With LMBJ, we obtain for AuGaTi [F-43m] (remark: doubtful) a directionally averaged hole effective mass (harmonic mean) of 0.976 m0.
Calculations on Zr4Bi2AsP [P-3m1] with r2SCAN yield a single-crystal elastic constant C11 of 164 GPa, a single-crystal elastic constant C12 of 71.9 GPa, a single-crystal elastic constant C13 of 84.3 GPa, a single-crystal elastic constant C33 of 180 GPa, a single-crystal elastic constant C44 of 98.7 GPa and a single-crystal elastic constant C14 of -3.5 GPa.
With r2SCAN with HSE06 band edges, we obtain for a C substitutional on O in AlGeO₃ [P-31m] an acceptor ionization energy (0/-1) of 3.15 eV, an E_c − ε(0/-1) of 1.89 eV, an ε(-1/-2) − E_v of 4.08 eV and an E_c − ε(-1/-2) of 0.95 eV.
Calculations on B₆CaO₁₈Sr₆Zr [R-3] with r2SCAN yield a shear modulus of 42.1 GPa, an elastic modulus (E) of 104 GPa, a Poisson's ratio σ of 0.24, a crystallographic density D_x of 4.11 g/cc, a B of 65.4 GPa and an A^U of 0.30.
With r2SCAN, we obtain for the (0001) O₉Si₄Tl₂ surface [P6₃/m] a specific surface energy of 0.98 J/m2.
Calculations on a Se vacancy in Al₄C₂SSe [I-4] (in the growth that favours it most) with r2SCAN with HSE06 band edges (remark: further charges may be stable) yield an E_f(q = +2, E_F = E_VBM) of -0.53 eV, an E_f(q = +1, E_F = E_VBM) of 0.79 eV and an E_f(q = 0, E_F = E_VBM) of 2.37 eV.
Calculations on B₁₄NiY₄ [P4/mnc] with r2SCAN yield a K_0 of 188 GPa.
With r2SCAN, we obtain for Mg₂SrY [P4/mmm] a net magnetization of 0.00 μ_B/atom.
With r2SCAN, we obtain for AgMg₃Zn [Cmcm] a product of resistivity and electron mean free path along the least favourable axis of 11.4 ×10⁻¹⁶ Ω m².
With r2SCAN+rVV10, we obtain for glassy NbPbTeOx (Nb:Pb:Te = 26:16:58) (remark: a learned potential made the glass; this method failed its lab check; its conductivities tend to be low) a κ_AF at 600 K of 0.600 W/(m·K).
Calculations on InMgPbSn [P4mm] with WC yield a DOS near E_F (about ±0.2 eV) of 0.421 states/eV per atom.
Calculations on Cl₂I₄Na₂Th [P4₂/mnm] with HSE06 yield a theoretical electronic band gap of 3.94 eV.
With a dielectric-dependent hybrid + spin-orbit coupling, we obtain for β-Al1.25In0.5Ga0.25O3/β-Al1.25Ga0.75O3 on β-Ga2O3(010) a barrier height for electrons going from β-Al₁.₂₅In₀.₅Ga₀.₂₅O₃ to β-Al₁.₂₅Ga₀.₇₅O₃ of 0.865 eV, a theoretical band gap E_g of β-Al₁.₂₅In₀.₅Ga₀.₂₅O₃ of 5.590 eV and a theoretical band gap E_g of β-Al₁.₂₅Ga₀.₇₅O₃ of 6.367 eV.
Calculations on Au₂Gd₄O₉ [Pbcn] with r2SCAN yield an electron effective mass m* of 1.50 m0.
Calculations on MgP₂Zn₂ [P-3m1] with r2SCAN+rVV10 yield an E_f of -0.48 eV atom⁻¹.
Calculations on a Te substitutional on I in I₁₂RhTb₇ [R-3] (site 18f at 0.05 0.18 0.84, in the growth that favours it most) with r2SCAN+rVV10 with HSE06 band edges yield an E_f(q = -1, E_F = E_VBM) of 0.68 eV.
With r2SCAN, we obtain for BaMg2F6 [P4/mmm] (at 300 K) a lattice thermal conductivity along the a axis of 4.6 W/(m·K), a κ_L,b of 4.6 W/(m·K) and a c-axis lattice thermal conductivity of 2.4 W/(m·K).
Calculations on CsSmS2 [R-3m] with r2SCAN+rVV10 and r2SCAN yield an average ħω_LO of 33 meV.
With HSE06 + spin-orbit coupling, we obtain for conduction electrons in triclinic O₃W a Seebeck coefficient α for a doping density of 1e+18/cm³ at 900 K of -659 uV/K, a Seebeck coefficient α for a doping density of 1e+19/cm³ at 900 K of -461 uV/K, a Seebeck coefficient α for a doping density of 1e+20/cm³ at 900 K of -263 uV/K and a Seebeck coefficient α for a doping density of 1e+21/cm³ at 900 K of -89 uV/K.
Calculations on SSc₄Se₄Te [C2/m] with HSE06 yield a theoretical minimum direct band gap of 1.930 eV.
Calculations on HfLa₃Sb₅ [P6₃/mcm] with r2SCAN+rVV10 yield a Hf quadrupolar coupling magnitude of 1317 MHz and a highest nuclear quadrupole resonance frequency of hafnium of 282 MHz.
With r2SCAN, we obtain for Sr2Ti4O9F2 [C2/m] a single-crystal elastic constant C11 of 201 GPa, a single-crystal elastic constant C12 of 104 GPa, a single-crystal elastic constant C13 of 80.7 GPa, a single-crystal elastic constant C22 of 296 GPa, a single-crystal elastic constant C23 of 110 GPa and a single-crystal elastic constant C33 of 163 GPa.
With r2SCAN, we obtain for As₂GaSc₆Se₃ [C2/m] an unscreened Drude plasma energy of 3.08 eV, a minimum principal-axis bare plasma energy ħω_p,min of 2.85 eV, an energy of the lowest-lying plasmon of 17.72 eV, a solar absorptivity of the opaque material of 58 %, a luminous transmittance T_lum for a 10 nm thin film of 44 % and a width of the hyperbolic region of 0.00 eV.
With r2SCAN+rVV10, we obtain for AsTe [P-1] a K_0 of 18 GPa.
Calculations on an O vacancy in O₁₁P₂W₂ [Pnma] (site 4c at 0.33 0.25 0.52) with r2SCAN with HSE06 band edges (remark: further charges may be stable) yield an ε(+2/+1) − E_v of 3.11 eV and an E_c − ε(+2/+1) of 0.85 eV.
With SevenNet-l3i5 (machine-learned potential), we obtain for Cs₃FO₄ [I4/mmm] (on the lattice of Rb3O4F) a lowest zone-centre optic mode frequency (negative when imaginary) of 17.45 1/cm.
Calculations on Ba₆GeO₂Si [Imm2] (at 2 GPa) with PBEsol yield a lowest zone-centre optic mode frequency (negative when imaginary) of 13.35 1/cm.
With r2SCAN+rVV10, we obtain for C₁₂H₁₆N₆O₂₀Zn [P-1] an electron effective mass m* of 7.30 m0.
Calculations on K3AgTe [P63/m] with r2SCAN yield a cell volume per atom of 39.6 Å³/atom.
With r2SCAN, we obtain for As₃GaNa₆ [P-1] an energy above hull (E_hull) of 0.0 meV per atom, a cohesion energy of 2.38 eV atom⁻¹ and a crystallographic density D_x of 2.94 g/cc.
Calculations on SrRhAs [I41md] with r2SCAN yield a cell volume per atom of 22.7 Å³/atom.
Calculations on glassy Si-Al-O-N (cation ratio Si:Al = 64:36, N/(N+O) = 0.13) with r2SCAN (remark: a learned potential made the glass) yield a formation energy per atom of -2.671 eV atom⁻¹.